Simulation summary

compound, space group, theory, result
Pd3Ni3Ge2Si, P-62m, r2SCAN meta-GGA, unit-cell volume 117.4 Å³; number of atoms in the cell 9
Pt4GeSi, P4/mmm, PET-OMat-S (machine-learned potential), cell volume 98.61 Å³; number of formula units Z 1
NiGaO3, P21/c, r2SCAN+U, conventional cell volume 185.0 Å³; number of formula units Z 4
Pb3ZrTi2O9, Cmmm, DFT (PBEsol), unit cell volume (Z = 2) 384.8 Å³
TaTiSi2, Cmmm, DFT (PBE), volume of the unit cell (Z = 2) 122.9 Å³
Sc3VRu4, R-3m, r2SCAN meta-GGA, volume of the conventional unit cell (hexagonal axes) 372.6 Å³; number of formula units Z 3
CoZnSn2O6, R3, HSE06 hybrid DFT, unit-cell volume (hexagonal axes) 342.0 Å³; number of atoms in the cell 30
ZnMnSi2O6, P2_1/c, r2SCAN+U, unit cell volume 438.4 Å³; number of formula units Z 4